{"formula": "glassy GeO2", "case": "O vacancy", "xc": "HSE06", "remark": "this method failed its lab check; a learned potential made the glass; often metastable", "standard deviation of the (0/-1) charge transition level above the VBM across sites [eV]": 0.54}